ZnMo2Ti6 (C2/m)
functional: DFT (r2SCAN)
ΔE_hull: 27 meV per atom
cohesive energy per atom: 4.63 eV atom⁻¹
total density of states (TDOS) at EF: 0.86 per eV per atom
unrenormalized Sommerfeld coefficient γ0: 18.36 mJ/(mol K²)
ρ_calc: 6.15 g/cc

AlAgIrLa2 (P21/m)
functional: DFT (r2SCAN)
ΔE_hull: 64 meV per atom
cohesive energy per atom: 4.87 eV atom⁻¹
total density of states (TDOS) at EF: 0.74 per eV per atom
unrenormalized Sommerfeld coefficient γ0: 8.70 mJ/(mol K²)
ρ_calc: 8.09 g/cc
formation energy with SOC: -0.579 eV atom⁻¹

Al3Fe2Ca (P4/mmm)
functional: PBEsol+DMFT
γ: 63.72 mJ/(mol K²)

BiIn2Ba5 (I4/mcm)
functional: DFT (r2SCAN)
ΔE_hull: 7 meV per atom
cohesive energy per atom: 2.85 eV atom⁻¹
total density of states (TDOS) at EF: 0.52 per eV per atom
unrenormalized Sommerfeld coefficient γ0: 9.76 mJ/(mol K²)
ρ_calc: 5.24 g/cc
formation energy with SOC: -0.686 eV atom⁻¹

Nb2Ba3S7 (I4/mmm)
functional: a learned potential, harmonic, on a structure that the potential relaxed and DFT didn't
upper-to-lower edge frequency ratio of the lowest phonon band gap (machine-learning potential, 1 if no gap): 1.07
zero-point energy from a machine-learned potential: 32.9 meV per atom
S_vib (298 K, MLIP): 421 J/(mol K)

Hf3Ge (P42/n)
functional: DFT (r2SCAN)
entropy of lattice vibrations at 50 K: 20.0 J/(mol K)
entropy of lattice vibrations at 100 K: 60.0 J/(mol K)
entropy of lattice vibrations at 200 K: 118.4 J/(mol K)
entropy of lattice vibrations at 298 K: 156.0 J/(mol K)
entropy of lattice vibrations at 600 K: 224.4 J/(mol K)
entropy of lattice vibrations at 1000 K: 275.2 J/(mol K)

non-crystalline TiO2-MgO (molar ratio 88:12)
functional: r²SCAN+rVV10
remark: a learned potential made the glass
phonon entropy at room temperature: 2.03 k_B per atom
zero-point energy per atom: 74.6 meV per atom

GaLiCl4 (P21/c)
functional: DFT (r2SCAN)
isochoric molar heat capacity at 50 K: 52.8 J/(mol K)
isochoric molar heat capacity at 100 K: 91.8 J/(mol K)
isochoric molar heat capacity at 200 K: 126.0 J/(mol K)
isochoric molar heat capacity at 298 K: 137.4 J/(mol K)
isochoric molar heat capacity at 600 K: 146.4 J/(mol K)
isochoric molar heat capacity at 1000 K: 148.2 J/(mol K)

Cr3GeN (Cmcm)
functional: DFT (r2SCAN)
ΔE_hull: 17 meV per atom
cohesive energy per atom: 4.16 eV atom⁻¹
total density of states (TDOS) at EF: 0.61 per eV per atom
unrenormalized Sommerfeld coefficient γ0: 7.15 mJ/(mol K²)
ρ_calc: 6.55 g/cc

Zr(SO4)2 (Pnma)
functional: DFT (r2SCAN)
isochoric molar heat capacity at 50 K: 28 J/(mol K)
isochoric molar heat capacity at 100 K: 72 J/(mol K)
isochoric molar heat capacity at 200 K: 133 J/(mol K)
isochoric molar heat capacity at 298 K: 172 J/(mol K)
isochoric molar heat capacity at 600 K: 232 J/(mol K)
isochoric molar heat capacity at 1000 K: 256 J/(mol K)
observed: heat capacity = 172 J/(mol K) (298 K)

ε-NbN (P63/mmc), at 3 GPa
functional: PBEsol+DMFT
γ: 3.498 mJ/(mol K²)
observed: NbN (phase not stated) at ambient pressure: Sommerfeld coefficient = 2.6 mJ/(mol K²) (low-temperature specific heat)

GaCoSc (P-62m), double counting: fixed, bands: pbesol, kelvin: 600
functional: PBEsol+DMFT at 600 K with a fixed double counting
smaller of the magnetic-ion shares of the valence and conduction band edge states in DMFT, taken as 0 when no gap exists or a wide band sets it: 0.00 %
electronic heat capacity coefficient by DMFT: 6.9 mJ/(mol K²)

Mg6SrBa5 (Immm)
functional: DFT (r2SCAN)
ΔE_hull: 31 meV per atom
cohesive energy per atom: 1.90 eV atom⁻¹
total density of states (TDOS) at EF: 0.80 per eV per atom
unrenormalized Sommerfeld coefficient γ0: 22.7 mJ/(mol K²)
ρ_calc: 3.10 g/cc

MoGe (P213)
functional: PBEsol+DMFT
γ: 3.980 mJ/(mol K²)

MnCoPt6 (C2/m)
functional: DFT (r2SCAN)
ΔE_hull: 60 meV per atom
cohesive energy per atom: 5.52 eV atom⁻¹
total density of states (TDOS) at EF: 0.88 per eV per atom
unrenormalized Sommerfeld coefficient γ0: 16.64 mJ/(mol K²)
ρ_calc: 18.02 g/cc
formation energy with SOC: -0.250 eV atom⁻¹

AgPt2PdO6 (Cmmm)
functional: PBEsol+DMFT
γ: 13.93 mJ/(mol K²)